DFT results

With PET-OMat-S (machine-learned potential), we obtain for CdO [Fm3̄m] (-1.6% uniaxial strain along [001]) a lowest optical phonon frequency at Γ (imaginary shown as negative) of 214.8 cm^-1. Calculations on the β-Ga₁.₇₅Al₀.₂₅O₃/β-Ga₂O₃ heterojunction, coherently strained to (2̄01)-oriented β-Al₀.₅In₀.₂₅Ga₁.₂₅O₃ with a dielectric-dependent hybrid + SOC (remark: this method failed a lab check: barrier for holes) yield a VBM of β-Ga1.75Al0.25O3 relative to β-Ga2O3 of 0.00585 eV.